Calculated properties

| Formula | Symmetry | Method | Mean distance from the K site to its 12 nearest neighbours [Å] |
|---|---|---|---|
| K2Al2Se3S | Pm | GGA-PBEsol | 3.719 |